## Zn₂Cu₄MnTi (P4/mmm, no. 123)
r2SCAN + spin-orbit coupling results
Cu orbital moment for magnetization along the c axis: 0.002 Bohr magnetons
Cu orbital magnetic moment (spin quantization axis along a): 0.003 Bohr magnetons

## Ni₂MnMg₃ (Fd3̄m, no. 227)
r2SCAN + spin-orbit coupling results
Mn orbital magnetic moment (spin quantization axis along a): 0.010 Bohr magnetons
Ni orbital magnetic moment (spin quantization axis along a): 0.024 Bohr magnetons

## VCa₅O₆ (C2/m, no. 12)
r2SCAN + spin-orbit coupling results
orbital moment per V atom for M ∥ [1 0 0.07]: -0.026 Bohr magnetons
μ_orb of V (spins ∥ b): -0.026 Bohr magnetons

## MgNiPd14 (Amm2)
r2SCAN + spin-orbit coupling results
Ni orbital moment for magnetization along the c axis: 0.065 Bohr magnetons
μ_orb of Ni (spins ∥ b): 0.075 Bohr magnetons

## TiCr₃Li₃O₈ (R3̄m, no. 166)
r2SCAN + spin-orbit coupling results
orbital moment per Cr atom for M ∥ [0.50 1 0.02]: -0.023 Bohr magnetons

## Pd₉NiMn₂ (P4/mmm, no. 123)
r2SCAN + spin-orbit coupling results
Mn orbital moment for magnetization along the c axis: 0.005 Bohr magnetons
Ni orbital moment for magnetization along the c axis: 0.100 Bohr magnetons
Mn orbital magnetic moment (spin quantization axis along a): 0.006 Bohr magnetons
Ni orbital magnetic moment (spin quantization axis along a): 0.113 Bohr magnetons

## LaFeC (Fmmm)
r2SCAN + spin-orbit coupling results
μ_orb of Fe (spins ∥ b): 0.030 Bohr magnetons

## TaMnO₄ (C2/m, no. 12)
r2SCAN + spin-orbit coupling results
μ_orb of Mn (spins ∥ b): -0.025 Bohr magnetons

## CrPdLi₄O₆ (C2, no. 5)
r2SCAN + spin-orbit coupling results
orbital moment per Pd atom for M ∥ [1 0 −0.57]: 0.000 Bohr magnetons
orbital moment per Cr atom for M ∥ [1 0 −0.57]: -0.056 Bohr magnetons
orbital moment per Pd atom for M ∥ [0.76 0 1]: 0.004 Bohr magnetons
orbital moment per Cr atom for M ∥ [0.76 0 1]: -0.044 Bohr magnetons

## NaV3(SO4)2(OH)6 (R-3m)
r2SCAN + spin-orbit coupling results
V orbital moment for magnetization along the c axis: -0.015 Bohr magnetons
V orbital magnetic moment (spin quantization axis along a): -0.035 Bohr magnetons

## Pd₂Ni₃V (Cmmm, no. 65)
r2SCAN + spin-orbit coupling results
μ_orb of Pd (spins ∥ b): 0.002 Bohr magnetons
Pd orbital moment for magnetization along the c axis: 0.002 Bohr magnetons

## Co₂ThGe₂ (I4/mmm, no. 139)
r2SCAN + spin-orbit coupling results
Co orbital moment for magnetization along the c axis: 0.050 Bohr magnetons
Co orbital magnetic moment (spin quantization axis along a): 0.058 Bohr magnetons

## VNa₆H₈ (Fm3̄m, no. 225)
r2SCAN + spin-orbit coupling results
V orbital moment for magnetization along the c axis: -0.020 Bohr magnetons
V orbital magnetic moment (spin quantization axis along a): -0.020 Bohr magnetons

## RhMnTa₂ (P4/mmm, no. 123)
r2SCAN + spin-orbit coupling results
Ta orbital moment for magnetization along the c axis: -0.006 Bohr magnetons
Rh orbital moment for magnetization along the c axis: -0.001 Bohr magnetons
Mn orbital magnetic moment (spin quantization axis along a): -0.004 Bohr magnetons

## RhCoTi₂ (P4/mmm, no. 123)
r2SCAN + spin-orbit coupling results
Ti orbital moment for magnetization along the c axis: -0.004 Bohr magnetons
Co orbital moment for magnetization along the c axis: 0.043 Bohr magnetons
Ti orbital magnetic moment (spin quantization axis along a): -0.002 Bohr magnetons
Co orbital magnetic moment (spin quantization axis along a): 0.043 Bohr magnetons

## CuRhMn₂ (Pmm2, no. 25)
r2SCAN + spin-orbit coupling results
Rh orbital magnetic moment (spin quantization axis along a): -0.007 Bohr magnetons
Cu orbital magnetic moment (spin quantization axis along a): 0.005 Bohr magnetons
μ_orb of Rh (spins ∥ b): 0.007 Bohr magnetons
μ_orb of Cu (spins ∥ b): 0.005 Bohr magnetons

## FeMoTa₆ (I4/mmm, no. 139)
r2SCAN + spin-orbit coupling results
Fe orbital moment for magnetization along the c axis: 0.052 Bohr magnetons
orbital moment μL of Fe with magnetisation parallel to [1 1̄ 0]: 0.052 Bohr magnetons

## AlCoFeB₂ (Amm2, no. 38)
r2SCAN + spin-orbit coupling results
Co orbital magnetic moment (spin quantization axis along a): 0.030 Bohr magnetons
Co orbital moment for magnetization along the c axis: 0.009 Bohr magnetons

## Zn₉Co₂Ca (I4₁/amd, no. 141)
r2SCAN + spin-orbit coupling results
Co orbital moment for magnetization along the c axis: 0.086 Bohr magnetons
Co orbital magnetic moment (spin quantization axis along a): 0.088 Bohr magnetons

## rubidium copper trichloride (C2/c, no. 15)
r2SCAN + spin-orbit coupling results
orbital moment per Cu atom for M ∥ [0.88 0 1]: 0.022 Bohr magnetons
μ_orb of Cu (spins ∥ b): 0.039 Bohr magnetons

## MnIr3 (Pmmn)
r2SCAN + spin-orbit coupling results
Mn orbital magnetic moment (spin quantization axis along a): 0.088 Bohr magnetons
Mn orbital moment for magnetization along the c axis: 0.080 Bohr magnetons